compound & symmetry & theory & hull distance [meV atom⁻¹] & cohesive energy [eV per atom] & density [g cm⁻³] \\
\hline
Rb3AlCl6 & P21/c & r2SCAN+rVV10 & 26 & 3.56 & 2.78 \\
Ag2MgInF7 & Imma & DFT (r2SCAN) & 9 & 3.95 & 5.26 \\